Simulation summary

Hf2PS [P-6m2] was studied in PBEsol with the coupling to phonons, where its Sommerfeld coefficient equals 10.51 mJ/(mol K²). Within PBEsol with the coupling to phonons, RaPdTl [P-62m] is found to have a Sommerfeld coefficient of 6.83 mJ/(mol K²). Within PBEsol with the coupling to phonons, TiBeB [P-6m2] is found to have a Sommerfeld coefficient of 3.52 mJ/(mol K²). Within PBEsol with the coupling to phonons, AlP2 [Pa-3] is found to have a Sommerfeld coefficient of 5.59 mJ/(mol K²). ThCr2Si2-type SrRh2As2 was studied in PBEsol with the coupling to phonons, where its Sommerfeld coefficient equals 10.95 mJ/(mol K²). Ru2BeSi [Fm-3m] was studied in PBEsol with the coupling to phonons, where its Sommerfeld coefficient equals 8.59 mJ/(mol K²). Within PBEsol with the coupling to phonons, CaRhSn2 [Cmcm] is found to have a Sommerfeld coefficient of 4.51 mJ/(mol K²). LiZnAl6 [Fm-3m] was studied in PBEsol with the coupling to phonons, where its Sommerfeld coefficient equals 10.17 mJ/(mol K²).